First-principles data

With G0W0+BSE, we obtain for La2 O6 Pt1 Zn1 (R-3) (remark: doubtful) an EB of the lowest-lying direct exciton of 0.826 eV and a n at 589 nm including e–h interaction of 2.311. Calculations on half-Heusler MnAuSn with DFT (PBEsol) yield a ħω_p (majority spin) of 5.4 eV, a majority-spin electronic density of states N_↑(EF) of 0.19 per eV per atom, a majority-spin electron–phonon coupling constant λ of 0.29, a majority-spin transport electron-phonon coupling constant of 0.27, a ħω_p (minority spin) of 0.50 eV and a density of states at the Fermi energy in the minority spin channel of 0.078 per eV per atom. With HSE06 hybrid DFT, we obtain for O9 V3 Zr1 (Cc) a max abs(m) in V atomic spheres of 0.64 μ_B. With DFT (PBEsol), we obtain for Sc3RhIn2 (P4/mmm) a computed band gap of 0.00 eV. Calculations on Al1 N1 O1 Sr1 (Pca21) with r2SCAN meta-GGA yield a modulus of elasticity in shear of 54.8 GPa, an elastic modulus (E) of 142 GPa, a Poisson's ratio (μ) of 0.29, a mass per unit volume of 4.22 g cm⁻³, a bulk modulus of 114 GPa and an AU of 0.39. With r2SCAN meta-GGA, we obtain for Au7 Bi1 Cr1 (Pmmn) a mass per unit volume of 16.12 g cm⁻³, an E_hull (compound itself excluded from the hull) of 17 meV per atom, an atomization energy per atom of 3.33 eV/atom and a N(EF) of 0.35 per eV per atom. With HSE06 hybrid DFT, we obtain for Cs3Mn2I8 (R-3m) a computed Eg (one spin channel) of 4.51 eV. Calculations on C1 Lu6 N2 (C2/m) with optB88-vdW yield a density of states within about 0.2 eV of the Fermi energy of 0.539 states/eV per atom. With r2SCAN meta-GGA, we obtain for Y2Cu2O5 (Pna21) an energy above the convex hull of 31 meV per atom, an atomization energy per atom of 5.82 eV/atom and a mass per unit volume of 5.42 g cm⁻³. Calculations on pyrite-type cadmium peroxide (at 300 K) with r2SCAN meta-GGA yield a third- to second-order force ratio F3/F2 in percent at classical thermal displacements of 21, a percentage of the inverse lifetime of heat-carrying phonons due to four-phonon collisions of 7 and a coherences' conductivity κC as a percentage of total lattice thermal conductivity of 3. Calculations on Ca1 Co1 F6 Ni1 (P42nm) with r²SCAN+U yield a nickel 3d occupation number per atom of 8.1, a nickel 3d band centre (filled states only, valence band top at zero) of -2.43 eV, a cobalt 3d occupation number per atom of 7.1, a cobalt 3d band centre (filled states only, valence band top at zero) of -2.06 eV, a fluorine 2p occupation number per atom of 5.8 and a fluorine 2p band centre (filled states only, valence band top at zero) of -3.68 eV. With r2SCAN meta-GGA, we obtain for Co19 La5 (R-3m) a plasma energy ħω_p of 2.37 eV, a root-mean-square Fermi velocity of 1.76 ×10⁵ m/s, a ρ0λ product of 20.2 ×10⁻¹⁶ Ω m², a minimum plasma energy ħω_p of 1.84 eV, a largest principal plasma frequency of 2.59 eV and a ρ × λ (best axis) of 16.6 ×10⁻¹⁶ Ω m². Calculations on In2 N1 P1 (P3m1) (-0.75% biaxial strain in the (0001) plane) with DFT (PBEsol) (remark: without LO-TO splitting) yield an ω_max(Γ) of 526 cm^-1. With HSE06+D3(BJ), we obtain for As substituting for Te (site 3 of 3) in Hf2Nb2S5Te3 (Pm) (1 in 6) a density of states within about 0.4 eV of the Fermi energy of 0.326 states/eV per atom. With r2SCAN meta-GGA, we obtain for α-AlF3 (R-3c) an average ion-clamped dielectric constant of 1.90, an isotropic average of the static dielectric tensor of 4.6, an average polar phonon energy of 82 meV and a mean phonon energy of 49 meV. Measurements on it find a static permittivity of 6. With r²SCAN+U+rVV10, we obtain for MnF4 (C2/c) a net magnetic moment μ of 0.00 Bohr magnetons per atom. With r²SCAN+rVV10, we obtain for Ge3 Sn1 Te4 Y8 (R-3m) a Te 5p partial density of states at the Fermi level per eV per Te atom of 0.055. Calculations on p-type conduction in Ba1 F1 Ga1 O4 Sr2 (I4/mcm) with HSE06+SOC yield a S (900 K, doping 1e+18 cm⁻³) of 823 μV/K, a S (900 K, doping 1e+19 cm⁻³) of 624 μV/K, a S (900 K, doping 1e+20 cm⁻³) of 426 μV/K and a S (900 K, doping 1e+21 cm⁻³) of 230 μV/K. Calculations on Br6 Cr1 Rh1 (C2) (at 600 K) with r²SCAN+U+rVV10 yield a κ-weighted median phonon group velocity for transport along the most conductive direction of 1.5 km/s and a median τ of heat-carrying phonons along the κ_max direction of 7.5 ps. Calculations on Hg4 S1 Se6 Te1 Zn4 (Pm) with r2SCAN meta-GGA yield a computed band gap of 0.00 eV. Calculations on Pu3Ga (Pm-3m) with r2SCAN meta-GGA yield a computed band gap of 0.00 eV. With r2SCAN meta-GGA, we obtain for Sb3 Sn3 Ti10 (P-62m) an average QTAIM charge of Ti of 0.99 e, an average QTAIM charge of Sn of -1.63 e and an average QTAIM charge of Sb of -1.69 e. With r²SCAN+rVV10, we obtain for Ag2 Ba1 S1 Se3 Sn1 (P1) a mh* at 13° from [101] of 0.30 m₀, a mh* at 14° from [011] of 0.36 m₀ and a mh* at 4° from [110] of 0.74 m₀. Calculations on CaMgZn4 (F-43m) with r2SCAN meta-GGA (remark: metallic, and in good metals electrons carry most of the heat) yield a ratio of bulk to shear moduli (K/G) of 2.89, a vl of 4.22 km/s, a S-wave velocity VS of 2.05 km/s, a Debye velocity of 2.31 km/s, a Debye temperature TD of 263 K and a κL,min of 0.68 W/m-K.